Calculated properties

Task: estimate the DFT (r2SCAN) result for Pd5TlAs(001) surface (P4/mmm) (remark: on the Pd side of (001), nearest to Pd).
Answer: barrier to splitting adsorbed H2S in r2SCAN 0.19 eV, energy of H2S's fragments side by side in r2SCAN -1.40 eV and transition-state energy for splitting H2S in r2SCAN -0.456 eV